Computed values

RbEu(SO4)2 (space group C2/c) by r²SCAN and HSE06 -> clamped-ion dielectric permittivity ε(∞) 2.61, ionic permittivity 5.95, index of refraction 1.62, Δn 0.126, reflectance in the transparent region below the gap 0.055, high-frequency polarizability α∞ 14.2 Å³ per formula unit
LiSr2ReO6 (space group I4/m) by HSE06 -> clamped-ion dielectric permittivity ε(∞) 4.08, index of refraction 2.02, Δn 0.005, reflectance in the transparent region below the gap 0.114, high-frequency polarizability α∞ 14.7 Å³ per formula unit
MgCrBO4 (space group Pnma) by HSE06 -> clamped-ion dielectric permittivity ε(∞) 3.45, index of refraction 1.86, Δn 0.143, reflectance in the transparent region below the gap 0.090, high-frequency polarizability α∞ 6.83 Å³ per formula unit
AgIn2AsTe2 (space group I-4m2) by HSE06 -> clamped-ion dielectric permittivity ε(∞) 9.92, index of refraction 3.15, Δn 0.004, reflectance in the transparent region below the gap 0.268, high-frequency polarizability α∞ 33.8 Å³ per formula unit
Mg2Cr2O7 (space group P-1) by HSE06 -> clamped-ion dielectric permittivity ε(∞) 3.82, index of refraction 1.95, Δn 0.108, reflectance in the transparent region below the gap 0.104, high-frequency polarizability α∞ 15.1 Å³ per formula unit
Ba2Cu2TeSeF2 (space group P4mm) by r²SCAN (remark: has imaginary modes) -> clamped-ion dielectric permittivity ε(∞) 5.79, index of refraction 2.41, Δn 0.434, reflectance in the transparent region below the gap 0.170, high-frequency polarizability α∞ 25.5 Å³ per formula unit, highest polar LO phonon frequency 341 cm⁻¹
ZnGa2SeS3 (space group P1) by r²SCAN -> clamped-ion dielectric permittivity ε(∞) 5.80, ionic permittivity 3.10, index of refraction 2.41, Δn 0.030, reflectance in the transparent region below the gap 0.171, high-frequency polarizability α∞ 22.4 Å³ per formula unit
Ca2In2O5 (space group Pnma) by HSE06 -> clamped-ion dielectric permittivity ε(∞) 3.65, index of refraction 1.91, Δn 0.027, reflectance in the transparent region below the gap 0.098, high-frequency polarizability α∞ 14.3 Å³ per formula unit
CaLaMgNbO6 (space group Cm) by HSE06 -> clamped-ion dielectric permittivity ε(∞) 4.12, index of refraction 2.03, Δn 0.036, reflectance in the transparent region below the gap 0.115, high-frequency polarizability α∞ 15.0 Å³ per formula unit
magnesium aluminum hydride (space group P-3m1) by HSE06 -> clamped-ion dielectric permittivity ε(∞) 2.88, index of refraction 1.70, Δn 0.038, reflectance in the transparent region below the gap 0.067, high-frequency polarizability α∞ 12.3 Å³ per formula unit
La2AgAlS5 (space group Cmc2_1) by HSE06 -> clamped-ion dielectric permittivity ε(∞) 6.57, index of refraction 2.56, Δn 0.033, reflectance in the transparent region below the gap 0.192, high-frequency polarizability α∞ 30.8 Å³ per formula unit
hexagonal holmium hydroxide by r²SCAN -> clamped-ion dielectric permittivity ε(∞) 3.15, index of refraction 1.77, Δn 0.054, reflectance in the transparent region below the gap 0.078, high-frequency polarizability α∞ 5.86 Å³ per formula unit, highest polar LO phonon frequency 3803 cm⁻¹
Cr3BO6 (space group Pnma) by HSE06 -> clamped-ion dielectric permittivity ε(∞) 4.53, index of refraction 2.13, Δn 0.053, reflectance in the transparent region below the gap 0.130, high-frequency polarizability α∞ 11.9 Å³ per formula unit
antifluorite Li2Se (space group Fm-3m) by HSE06 -> clamped-ion dielectric permittivity ε(∞) 4.05, index of refraction 2.01, Δn 0.000, reflectance in the transparent region below the gap 0.113, high-frequency polarizability α∞ 6.45 Å³ per formula unit
BiAs3Se6 (space group P2_1/m) by r²SCAN and r²SCAN+rVV10 -> clamped-ion dielectric permittivity ε(∞) 15.8, ionic permittivity 60.2, index of refraction 3.98, Δn 1.248, reflectance in the transparent region below the gap 0.358, high-frequency polarizability α∞ 51.0 Å³ per formula unit
Fe5NbO10 (space group P-1) by HSE06, on the structure from r²SCAN+U -> clamped-ion dielectric permittivity ε(∞) 5.77
NaMg2V3O10 (space group P-1) by r²SCAN -> clamped-ion dielectric permittivity ε(∞) 3.47, ionic permittivity 4.98, index of refraction 1.86, Δn 0.130, reflectance in the transparent region below the gap 0.091, high-frequency polarizability α∞ 21.6 Å³ per formula unit
SrZn(OH)4·H2O (space group P-1) by HSE06 -> clamped-ion dielectric permittivity ε(∞) 2.43, index of refraction 1.56, Δn 0.021, reflectance in the transparent region below the gap 0.048, high-frequency polarizability α∞ 10.0 Å³ per formula unit
gadolinium niobate (space group I4_1/a) by HSE06 -> clamped-ion dielectric permittivity ε(∞) 4.21, index of refraction 2.05, Δn 0.057, reflectance in the transparent region below the gap 0.119, high-frequency polarizability α∞ 9.47 Å³ per formula unit
MgCrF5 (space group C2/c) by HSE06 -> clamped-ion dielectric permittivity ε(∞) 2.18, index of refraction 1.48, Δn 0.017, reflectance in the transparent region below the gap 0.037, high-frequency polarizability α∞ 5.64 Å³ per formula unit
SmScO3 (space group Pnma), on the r2SCAN+rVV10 structure by r²SCAN -> clamped-ion dielectric permittivity ε(∞) 4.47
nickel(II) pyrophosphate (space group C2/m) by r²SCAN+U and HSE06 -> clamped-ion dielectric permittivity ε(∞) 3.10, ionic permittivity 5.10, index of refraction 1.76, Δn 0.026, reflectance in the transparent region below the gap 0.076, high-frequency polarizability α∞ 11.4 Å³ per formula unit
Na4P2S6 (space group C2/m) by HSE06 -> clamped-ion dielectric permittivity ε(∞) 3.64, index of refraction 1.91, Δn 0.117, reflectance in the transparent region below the gap 0.097, high-frequency polarizability α∞ 30.4 Å³ per formula unit
triclinic silver dimolybdate by HSE06 -> clamped-ion dielectric permittivity ε(∞) 4.76, index of refraction 2.18, Δn 0.187, reflectance in the transparent region below the gap 0.138, high-frequency polarizability α∞ 19.4 Å³ per formula unit